Simulation summary

- Rb$_{2}$CaBe$_{2}$S$_{4}$ in C2/m: DFT (r2SCAN) hole mass (along b) 0.39 m_e, hole mass (at 2° from the normal to the bc plane) 10 m_e, hole mass (at 2° from c) 39 m_e
- PaHTe$_{2}$ in R3m: r2SCAN+rVV10 hole mass (in the ab plane) 2.1 m_e, hole mass (along c) 0.47 m_e